First-principles data

LaWN₃ [Cmcm, orthorhombic]
functional: PBEsol
direction-averaged optical dielectric constant: 8.529
mean long-wavelength refractive index: 2.920

orthorhombic GeSe(100)/tetragonal TeO₂(100)
functional: r²SCAN+rVV10 with HSE06 band edges
valence band discontinuity ΔEv (positive if higher in the film): 2.35 eV
conduction band discontinuity ΔEc (positive if higher in the film): -0.44 eV

Ca3IrO6 [R-3], at 300 K
functional: r2SCAN
frequency below which phonons contribute 50% of κL: 56 cm⁻¹
frequency below which phonons contribute 90% of κL: 133 cm⁻¹

InSn₂Br₅ [I4/mcm, tetragonal], (103) slab
functional: r²SCAN+rVV10
γ_surf: 0.21 J/m²

ZnSi₀.₇₅Ge₀.₂₅P₂ [I4̄2d, tetragonal], random-alloy phase
functional: HSE06
calculated band-gap energy (incl. SOC): 1.98 eV
calculated band gap bowing parameter: 0.05 eV

SrCa2YPd [P4/mmm]
functional: r2SCAN
electronic density of states at the Fermi level N(EF): 0.61 per eV per atom

BaPt₃Si₂ [P6/mmm, hexagonal], constrained to the BaPt₃Ge₂ lattice
functional: PBEsol
direction-averaged ωp: 5.419 eV
unscreened plasma energy in the basal plane: 4.141 eV
intraband plasma energy for polarisation parallel to the c axis: 7.334 eV
directionally averaged resistivity–mean free path product: 11.04 10⁻¹⁶ Ω m²
basal-plane ρλ: 14.39 10⁻¹⁶ Ω m²
c-axis resistivity scaling figure of merit (ρ0λ): 7.539 10⁻¹⁶ Ω m²

Co₂Al₃ [I4/mmm, tetragonal], at 1.5 GPa
functional: PBEsol+DMFT
highest long-lived on-site d-electron moment in the paramagnetic (PM) phase: 0.293 μ_B
largest instantaneous d-shell magnetic moment: 1.331 μ_B
quasiparticle mass renormalization: 1.595

AgTa(PO4)2 [C2/m]
functional: r2SCAN
frequency ω of the strongest infrared-active mode: 914 cm⁻¹
integrated intensity of the strongest infrared absorption band: 4157 km/mol
IR intensity summed over all modes: 14131 km/mol
highest polar LO phonon frequency: 1281 cm⁻¹

CuSbN₂ [I4̄2d, tetragonal]
functional: PET-OMAD-S (machine-learned potential)
bulk modulus K: 135 GPa

SrCa₂BiN [P4/mmm, tetragonal], T = 300 K
functional: r²SCAN+rVV10
κL: 4.3 W/(m K)
isotopically pure lattice thermal conductivity: 4.4 W/(m K)
lattice thermal conductivity at a grain size of 100 nm: 3.4 W/(m K)
thermal diffusivity due to phonons: 2.8 mm²/s
volumetric heat capacity at constant volume: 1.55 MJ/(m³ K)
heat-capacity-weighted anharmonic linewidth-to-frequency ratio in percent: 2.2

YCo3O6 [C2/m], Y on Co's site, site 4h at 0 0.17 0.5, in equilibrium with the phases into which the crystal would decompose
functional: r²SCAN with HSE06 band edges
remark: further charges may be stable
formation energy (EF = Eg/2): 2.84 eV